## GaRu₃Nb₂ (space group #123)
r²SCAN results
net magnetization: 0.0 μ_B/atom

## AgZr₃ (space group #223)
r²SCAN results
average atomic basin volume of zirconium from Bader analysis: 19.4 Å3
average atomic basin volume of silver from Bader analysis: 27.1 Å3